| Compound | Symmetry | Theory | Result |
|---|---|---|---|
| tetragonal Al₄GaAgS₈ | P4̄2m, tetragonal | r2SCAN | E_form -1.1 eV per atom |
| SnNbF6 | C2/m | r2SCAN+rVV10 | atomic volume 13 Å³/atom |